ErFe4Al8 (space group I4/mmm) by r2SCAN -> net moment without 4f moments 6.97 μB per formula unit, magnetisation without 4f moments 0.43 T, spin polarisation at Fermi level percent without 4f moments -45
Co₇Dy₂B₃ (space group #191) by r2SCAN -> net moment without 4f moments 5.65 μB per formula unit, magnetisation without 4f moments 0.48 T